DFT results

| crystal | symmetry | case | functional | remark | peak relaxation-time-normalized power factor at room temperature [×10¹⁰ W/(m K² s)] | peak relaxation-time-normalized power factor at 600 K [×10¹⁰ W/(m K² s)] | peak relaxation-time-normalized power factor at 900 K [×10¹⁰ W/(m K² s)] |
|---|---|---|---|---|---|---|---|
| tetragonal K2PdH4 | I4/mmm | holes in the valence band | r²SCAN + spin-orbit coupling | The holes are so heavy that they may hop rather than move in bands, which the calculation assumes | 12 | 11 | 9.7 |
| PbFCl-type NdSeF | - | n-type carriers | HSE06 hybrid DFT | - | 3.1 | 8.6 | 16 |
| ScIn(BO3)2 | R-3 | holes | r²SCAN + spin-orbit coupling | - | 21 | 45 | 57 |
| Na2Te2O7 | Imma | electrons | r²SCAN + spin-orbit coupling | - | 2.8 | 7.6 | 14 |
| triclinic Sr2Sn(Se4)(OH)6·6H2O | P-1 | holes in the valence band | HSE06 + spin-orbit coupling | - | 8.3 | 14 | 15 |
| orthorhombic CaCuAsO4 | Imma | holes in the valence band | HSE06 + spin-orbit coupling | - | 7.5 | 20 | 28 |
| hexagonal ScIr3B4 | P63/m | n-type carriers | r²SCAN + spin-orbit coupling | The undoped crystal's own electrons and holes change the coefficient by 10 μV/K or more up to 10²¹ per cm³ at 300 K, up to 10²¹ at 600 K and up to 10²¹ at 900 K, and the second set's often at heavier doping and lower temperature too. Those values, of which some even have their sign reversed, hang on the overlap, and on giving electrons and holes the same relaxation time. r2SCAN can close a real gap. HSE06 gives these bands no gap | 0.55 | 0.67 | 1.3 |
| triclinic ScSeS | P-1 | n-type carriers | r²SCAN + spin-orbit coupling | The undoped crystal's own electrons and holes change the coefficient by 10 μV/K or more up to 10¹⁸ per cm³ at 900 K, and the second set's often at heavier doping and lower temperature too. Those values hang on the gap, and on giving electrons and holes the same relaxation time. r2SCAN usually makes a gap too narrow. HSE06 gives these bands a gap of 1.94 eV | 41 | 64 | 73 |